Crystal	Space group	System	Functional	Result
ScInGaAl	Pmmm	-	hybrid DFT (HSE06)	bulk modulus 76 GPa
YRh2P2	P4/nmm	-1% uniaxial strain along [001]	DFT (r2SCAN)	lattice constant a 4.115 Å; lattice constant c 9.361 Å; density 7.474 g/cm³; mean distance to the nearest neighbour 2.487 Å; shortest distance from P to its first shell of neighbours 2.313 Å; longest distance from P to its first shell of neighbours 2.435 Å
NpMo2O6	P42/mnm	-	r2SCAN+U	sizes of spin moments (with spin-orbit coupling, Np) 2.16 μB; sizes of spin moments (with spin-orbit coupling, Mo) 1.41 μB; net spin moment (with spin-orbit coupling) 6.89 μB per formula unit
CuScTe2	P2/m	-	r2SCAN+rVV10	reflectance (450 nm) 41 %; reflectance (550 nm) 37 %; reflectance (633 nm) 39 %; reflectance (650 nm) 40 %